La3Pd3Pt (Imm2) was studied in DFT-r2SCAN, where its volume equals 24.4 Å³ per atom.

Within r2SCAN+rVV10, CsBiGeCl6 (P312) is found to have a hole mass (in the ab plane) of 30 m_e and a hole mass (along c) of 26 m_e.

Within DFT-r2SCAN, yttrium dissolved at low concentration in C40 TaSi2 (P6222) (remark: it replaces Ta; with a chemical potential of -1.38 eV for the replaced atom) is found to have a heat of solution from its element of 0.31 eV.

FeTeSe (Pmn21) was studied in DFT-r2SCAN, where its nearest neighbours (Fe–Se) equals 2.53 Å and its nearest neighbours (Te–Se) equals 2.65 Å.

Within DFT-HSE06, Ga5O6(BO3) (Cmc21) is found to have a volume of 12.2 Å³ per atom.

Within DFT-r2SCAN, CuTh2(PO4)3 (C2/c) is found to have a nearest neighbours (P–O) of 1.52 Å, a nearest neighbours (Cu–O) of 1.83 Å and a nearest neighbours (Th–O) of 2.28 Å.

C24H16Cd2N14O6 (P-1) was studied in r2SCAN+rVV10, where its hole mass (along a) equals 0.80 m_e and its hole mass (at 9° from c) equals 30 m_e.

Within DFT-PBEsol, the neutral B_Fe defect in calcite-type FeBO3 (40-atom cell, μ_i = μ_i(pure element)) is found to have a formation energy of -0.33 eV.